First-principles data

compound  symmetry  functional  free path beyond which half of the heat is carried at 300 K by the Boltzmann equation in r2SCAN+U [nm]  share of the heat-carrying phonons' scattering that is by four-phonon collisions at 300 K by the Boltzmann equation in r2SCAN+U [%]
rhombohedral MgCoZr(PO4)3  R3c, rhombohedral  r2SCAN+U  5.0  19.5